r2SCAN meta-GGA predicts that CaScInGa [P4mm] has an absorption of a small sphere in water (400 to 700 nm) of 16 μm²/μm³ and an absorption of a small sphere in water (700 to 1350 nm) of 5.7 μm²/μm³.

r2SCAN+U gives SrGeVO5 [C2/c] a formation energy of -2.58 eV/atom.